Compound	Symmetry	Case	Method	Remark	Result
Cu2IrZn	P4/mmm, No. 123	193Ir Mössbauer resonance	r2SCAN	-	Ir isomer shift δ (vs. Ir metal) -0.65 mm/s
In2SeS2	P-3m1	electrons	r²SCAN + spin-orbit coupling	The undoped crystal's own electrons and holes change the coefficient by 10 μV/K or more up to 10¹⁸ per cm³ at 600 K and up to 10¹⁹ at 900 K, and the second set's often at heavier doping and lower temperature too. Those values hang on the gap, and on giving electrons and holes the same relaxation time. r2SCAN usually makes a gap too narrow. HSE06 gives these bands a gap of 1.02 eV	maximum power factor per unit relaxation time (PF/τ) at 300 K 7.5 ×10¹⁰ W/(m K² s); maximum power factor per unit relaxation time (PF/τ) at 600 K 20 ×10¹⁰ W/(m K² s); maximum power factor per unit relaxation time (PF/τ) at 900 K 37 ×10¹⁰ W/(m K² s)
Mg2Y3	P4/mmm	at 6 GPa	PET-OMAD-S (machine-learned potential)	-	average volume per atom 24.3 A^3/atom
Al3As3B2P2	R3m, No. 160	-	HSE06	-	theoretical bandgap 1.29 eV
Bi2MgO4	C2/m	Bi on Mg's site, in the growth that favours it most	r²SCAN with HSE06 band edges	further charges may be stable	ΔEf(q = +3) with the Fermi energy at the VBM -3.85 eV; ΔEf(q = +2) with the Fermi energy at the VBM -2.42 eV; ΔEf(q = +1) with the Fermi energy at the VBM -1.32 eV; ΔEf(q = -1) with the Fermi energy at the VBM 4.75 eV; ΔEf(q = -2) with the Fermi energy at the VBM 7.92 eV; ΔEf(q = -3) with the Fermi energy at the VBM 10.78 eV
C7H6ClN5Zn	Cc, No. 9	-	r²SCAN+rVV10	-	Cl NQCC (absolute value) 23.5 MHz; highest nuclear quadrupole resonance frequency of chlorine 11.8 MHz
Ca3Mg5Si8O24	P1	-	r2SCAN	-	energy above hull (E_hull) 9 meV per atom; cohesive energy 6.16 eV atom⁻¹; mass density 3.24 g cm⁻³
InBi(001)/ZnSiN2(100) junction	-	-	r²SCAN+rVV10	this method failed a lab check: work of separation	ideal work of separation 0.72 J m-2